Simulation summary

DFT (PBE) run on PbLi6Sc intermetallic in R-3m finished: unit cell volume (hexagonal axes) = 474.6 Å³, number of formula units Z = 3
DFT (r2SCAN) run on Heusler LuNi2Sn in Fm-3m finished: conventional cell volume = 256.0 Å³, number of atoms in the cell = 16, volume per atom = 16.00 Å³
DFT (r2SCAN) run on BaAg6O4 (barium silver oxide) in Pnna finished: conventional cell volume (44 atoms) = 771.8 Å³, volume per atom = 17.54 Å³
DFT (PBEsol) run on Ca2STe in P-6m2 finished: unit cell volume = 133.3 Å³, number of atoms in the cell = 4, volume per atom = 33.33 Å³
vdW-DF3-opt1 run on Rb4Au4Se2TeS in Imm2 finished: unit cell volume = 761.6 Å³, number of atoms in the cell = 24
r2SCAN+rVV10 run on CsLi2HoI6 in R-3 finished: volume of the unit cell (hexagonal axes) = 1310 Å³, number of atoms in the cell = 30, volume per atom = 43.68 Å³
revTPSS run on Ta2Ni in I4/mmm finished: conventional cell volume (6 atoms) = 91.33 Å³
DFT (r2SCAN) run on TiPdIn in P-62m finished: unit cell volume (9 atoms) = 156.0 Å³